DFT results

When Ti2MnFePt4 (space group Cmmm) is calculated with PET-OMat-S (machine-learned potential), the volume of the conventional unit cell (Z = 2) is 232.6 Å³ and the volume per atom is 14.53 Å³.
When WReS2Se2 (space group P-6m2) is calculated with PBE+D3(BJ), the volume of the conventional unit cell (6 atoms) is 112.0 Å³.
When rock salt mercuric telluride is calculated with PET-MAD-S 1.6 (machine-learned potential), the volume of the conventional unit cell (Z = 4) is 227.3 Å³.
We ran r2SCAN+rVV10 on ZnSiO6H6 (space group P2_1) and found that its volume of the conventional unit cell (28 atoms) is 190.4 Å³.
When InSc5N6 (space group P4/mmm) is calculated with DFT-PBEsol, the volume of the conventional unit cell (12 atoms) is 137.3 Å³ and the volume per atom is 11.44 Å³.
We ran r2SCAN+rVV10 on WSe4Cl (space group P-1) and found that its volume of the conventional unit cell (12 atoms) is 289.7 Å³.
When PtPd5Ta4 (space group Cmmm) is calculated with DFT-r2SCAN, the volume of the conventional unit cell is 317.5 Å³ and the number of formula units Z is 2.
We ran rigid-ion Morse (force field) on GeSiO4 (space group C2) (remark: doubtful) and found that its volume of the conventional unit cell is 458.5 Å³, its number of formula units Z is 4 and its volume per atom is 19.10 Å³.